1. GaMn4Ti5 (P4/mmm), double counting: fixed, bands: pbesol, kelvin: 600: PBEsol+DMFT at 600 K with a fixed double counting proportion of states on the magnetic ions at the poorer edge of the DMFT band gap, defined as 0 if the gap is absent or set by a broad band 0.00 %, electronic heat capacity coefficient by DMFT 23 mJ/(mol K²)
2. YPd2ZnGa2 (P-3m1): r²SCAN energy above hull (E_hull) 57 meV/atom, cohesive energy 3.96 eV atom⁻¹, density of states at the Fermi energy 0.39 per eV per atom, unrenormalised electronic heat capacity coefficient 5.46 mJ/(mol K²), density 7.97 g/cm³
3. LiCsN2H4S2O6 (P-1): r²SCAN lattice vibrational entropy at 50 K 46 J/(mol K), lattice vibrational entropy at 100 K 110 J/(mol K), lattice vibrational entropy at 200 K 208 J/(mol K), lattice vibrational entropy at 298 K 286 J/(mol K), lattice vibrational entropy at 600 K 469 J/(mol K), lattice vibrational entropy at 1000 K 634 J/(mol K)
4. Sn4La3 (Cmcm): r²SCAN energy above hull (E_hull) 0.0 meV/atom, cohesive energy 4.41 eV atom⁻¹, density of states at the Fermi energy 0.40 per eV per atom, unrenormalised electronic heat capacity coefficient 6.58 mJ/(mol K²), density 6.75 g/cm³, formation energy per atom including spin-orbit coupling -0.865 eV atom⁻¹
5. Ti2Ta2C3 (R3m): PBEsol+DMFT γ 7.658 mJ/(mol K²)
6. Ni3Te2 (C2/m): r²SCAN+rVV10 energy above hull (E_hull) 26 meV/atom, cohesive energy 4.09 eV atom⁻¹, density of states at the Fermi energy 0.74 per eV per atom, unrenormalised electronic heat capacity coefficient 8.75 mJ/(mol K²), density 7.96 g/cm³, formation energy per atom including spin-orbit coupling -0.134 eV atom⁻¹
7. TiPt8Cu2 (C2/m): r²SCAN energy above hull (E_hull) 53 meV/atom, cohesive energy 5.67 eV atom⁻¹, density of states at the Fermi energy 0.78 per eV per atom, unrenormalised electronic heat capacity coefficient 20.4 mJ/(mol K²), density 17.9 g/cm³, formation energy per atom including spin-orbit coupling -0.386 eV atom⁻¹
8. Sr2GeO4 (I4/mmm): r²SCAN lattice vibrational entropy at 50 K 7.0 J/(mol K), lattice vibrational entropy at 100 K 34.3 J/(mol K), lattice vibrational entropy at 200 K 96.6 J/(mol K), lattice vibrational entropy at 298 K 147.7 J/(mol K), lattice vibrational entropy at 600 K 256.2 J/(mol K), lattice vibrational entropy at 1000 K 342.3 J/(mol K)
9. WMg2SrN4 (Pmn21): r²SCAN CV at 50 K 23.2 J/(mol K), CV at 100 K 60.0 J/(mol K), CV at 200 K 116.8 J/(mol K), CV at 298 K 148.0 J/(mol K), CV at 600 K 182.4 J/(mol K), CV at 1000 K 192.8 J/(mol K)
10. AuPt2La2 (P4/mbm): r²SCAN energy above hull (E_hull) 3 meV/atom, cohesive energy 5.66 eV atom⁻¹, density of states at the Fermi energy 0.68 per eV per atom, unrenormalised electronic heat capacity coefficient 8.00 mJ/(mol K²), density 11.99 g/cm³, formation energy per atom including spin-orbit coupling -1.089 eV atom⁻¹
11. AgZn in which gold replaces 2 of 10 silver atoms: r²SCAN excess volume relative to the pure elements -2.31 %, ΔHf -0.0807 eV/atom, E_hull (compound itself excluded from the hull) 0.0035 eV/atom
12. TiAg2Li2S4 (I-42m): r²SCAN CV at 50 K 56.7 J/(mol K), CV at 100 K 115.2 J/(mol K), CV at 200 K 179.1 J/(mol K), CV at 298 K 201.6 J/(mol K), CV at 600 K 217.8 J/(mol K), CV at 1000 K 222.3 J/(mol K)
13. Zn3Cu2 (Fdd2): r²SCAN energy above hull (E_hull) 59 meV/atom, cohesive energy 2.51 eV atom⁻¹, density of states at the Fermi energy 0.22 per eV per atom, unrenormalised electronic heat capacity coefficient 2.55 mJ/(mol K²), density 8.40 g/cm³
14. ZnMgTe2 (P3m1): r²SCAN+rVV10 CV at 50 K 40.8 J/(mol K), CV at 100 K 69.6 J/(mol K), CV at 200 K 89.2 J/(mol K), CV at 298 K 94.8 J/(mol K), CV at 600 K 98.4 J/(mol K), CV at 1000 K 99.2 J/(mol K)
15. Th3P4-type Pa3As4: r²SCAN energy above hull (E_hull) 0.0 meV/atom, cohesive energy 5.56 eV atom⁻¹, density of states at the Fermi energy 1.31 per eV per atom, unrenormalised electronic heat capacity coefficient 21.63 mJ/(mol K²), density 10.37 g/cm³, formation energy per atom including spin-orbit coupling -1.207 eV atom⁻¹
16. Ti3Ba3O8 (P4/mmm): a learned potential, harmonic, on a structure that the potential relaxed and DFT didn't MLIP ratio of the top to the bottom of the first phonon gap (1 if gapless) 1, zero-point energy from a machine-learned potential 56.0 meV/atom, MLIP vibrational entropy S_vib at 298 K 304 J/(mol K)
17. IrRhPdO6 (P-31c): r²SCAN energy above hull (E_hull) 110 meV/atom, cohesive energy 4.44 eV atom⁻¹, density of states at the Fermi energy 0.24 per eV per atom, unrenormalised electronic heat capacity coefficient 4.95 mJ/(mol K²), density 8.61 g/cm³, formation energy per atom including spin-orbit coupling -0.706 eV atom⁻¹
18. GaSe (Pbca): PBEsol, harmonic ω_upper/ω_lower for the first phonon band gap (PBEsol, 1 if none) 1.09, zero-point vibrational energy calculated with PBEsol 28.4 meV/atom, S_vib (298 K, PBEsol) 73.2 J/(mol K); vs measured: GaSe (phase not stated): standard entropy = 16.8 cal/(mol K) (298 K)
19. NbHf2B6 (P6/mmm): PBEsol+DMFT γ 4.518 mJ/(mol K²)
20. AlIrCa (Pbcm): r²SCAN energy above hull (E_hull) 35 meV/atom, cohesive energy 4.98 eV atom⁻¹, density of states at the Fermi energy 0.38 per eV per atom, unrenormalised electronic heat capacity coefficient 2.70 mJ/(mol K²), density 7.10 g/cm³, formation energy per atom including spin-orbit coupling -0.695 eV atom⁻¹
21. CuCePbSe4 (P21/m): r²SCAN energy above hull (E_hull) 36 meV/atom, cohesive energy 4.01 eV atom⁻¹, density of states at the Fermi energy 0.48 per eV per atom, unrenormalised electronic heat capacity coefficient 7.98 mJ/(mol K²), density 6.95 g/cm³, formation energy per atom including spin-orbit coupling -1.007 eV atom⁻¹
22. Al3ScSe6 (P622): a learned potential, quasi-harmonic to first order, at constant pressure, without any electrons' part, on a structure that the potential relaxed and DFT didn't molar heat capacity Cp at 300 K using a machine-learning force field 227 J/(mol K)
23. GeHfO3 (R3m): GGA-PBEsol softest optical mode frequency at q = 0 (negative if unstable) 161.0 cm-1, direction-averaged optical dielectric constant 4.927, αV/3 (300 K) 2.958 ×10⁻⁶ K⁻¹, Grüneisen parameter at 300 K 0.434, isobaric heat capacity at 300 K 100.60 J/(mol K), entropy at 298.15 K 115.85 J/(mol K)
24. SnMg3Te4 (P2/c): r²SCAN+rVV10 CV at 50 K 95.2 J/(mol K), CV at 100 K 156.0 J/(mol K), CV at 200 K 186.4 J/(mol K), CV at 298 K 193.6 J/(mol K), CV at 600 K 197.6 J/(mol K), CV at 1000 K 199.2 J/(mol K)
25. Cr2Ti2N3 (I4/mmm), +6.75% shear strain between [110] and [001]: PBEsol+DMFT γ 26.467 mJ/(mol K²)
26. Ni2Rh3 (C2/m): PBEsol+DMFT γ 26.735 mJ/(mol K²)
27. amorphous Si42Nb32Ge26 oxide: r²SCAN+rVV10 (remark: a learned potential made the glass; the cells have voids) vibrational entropy at 300 K 2.08 k_B per atom, ZPE 87.1 meV/atom
28. Zn5Ir6Ge (Cmmm): r²SCAN energy above hull (E_hull) 8 meV/atom, cohesive energy 4.75 eV atom⁻¹, density of states at the Fermi energy 0.30 per eV per atom, unrenormalised electronic heat capacity coefficient 8.5 mJ/(mol K²), density 15.83 g/cm³, formation energy per atom including spin-orbit coupling -0.227 eV atom⁻¹
29. NbPdSi (Pnma), +1% uniaxial strain along [100]: PBEsol+DMFT γ 4.524 mJ/(mol K²)
30. Cr2P (P-62m): r²SCAN energy above hull (E_hull) 0.0 meV/atom, cohesive energy 3.86 eV atom⁻¹, density of states at the Fermi energy 0.58 per eV per atom, unrenormalised electronic heat capacity coefficient 4.14 mJ/(mol K²), density 5.66 g/cm³
31. Rh2CaSi2 (I4/mmm): PBEsol+DMFT γ 3.775 mJ/(mol K²)
32. IrVTi3 (Pm-3m): r²SCAN energy above hull (E_hull) 46 meV/atom, cohesive energy 5.66 eV atom⁻¹, density of states at the Fermi energy 0.73 per eV per atom, unrenormalised electronic heat capacity coefficient 8.65 mJ/(mol K²), density 7.98 g/cm³, formation energy per atom including spin-orbit coupling -0.491 eV atom⁻¹